Calculated properties

r²SCAN+rVV10 with HSE06 band edges run on Fm-3m ScN(100) on P42/mnm GeO2(100), fit 2 finished: valence-band offset (ScN minus GeO2) = 3.78 eV, conduction-band offset (ScN minus GeO2) = 0.955 eV
r2SCAN meta-GGA run on PtI2 [I4/mmm] finished: mass density = 7.05 g/cc, formation energy ΔEcp relative to the most competing phases = 31 meV per atom, cohesion energy = 2.91 eV per atom, D(EF) = 0.08 per eV per atom; vs experimental value: PtI2 (P21/c): density 7.65 g/cm³; PtI2 (phase not stated): cohesive energy 2.87 eV per atom (heats of formation)
r²SCAN+SOC run on PdCrGeO6 [P42nm] finished: magnetocrystalline anisotropy coefficient = 0.12 MJ/m³, magnetocrystalline anisotropy (MCA) = 0.067 meV per magnetic atom
rev-vdW-DF2 run on CsLiSnBr4Cl2 [C2] finished: formation enthalpy = -1.4 eV per atom
r²SCAN shifted to the HSE06 gap run on NaBiCu2O4 [P4/nmm] finished: photon energy hν at the 1 per micron onset of direct absorption = 2.87 eV, calculated blueshift of the absorption onset from the bandgap = 0.17 eV, photon energy hν at the 10 per micron onset of direct absorption = 2.87 eV, direct optical absorption coefficient α at λ = 589 nm = 0.00 per μm, limiting efficiency of a 0.5-micrometre-thick solar cell based on the direct absorption spectrum = 5.7 %
r²SCAN+rVV10 shifted to the HSE06 gap run on C4H10Cl4O2W [Cc] finished: n(0) = 1.76, electronic part of the relative permittivity (εel) = 3.09, index of refraction at 589 nm = 1.70, long-wavelength birefringence = 0.069, 589 nm birefringence = 0.061, photon energy hν at the 1 per micron onset of direct absorption = 1.60 eV
r²SCAN+rVV10 run on C13H14N2O6 [P1] finished: average C Bader charge = 0.46 e, average H Bader charge = 0.18 e, average O Bader charge = -1.19 e, average N Bader charge = -0.68 e
HSE06 hybrid DFT run on CsLiUCl6 [P312] finished: calculated minimum vertical gap between the valence and conduction bands = 3.30 eV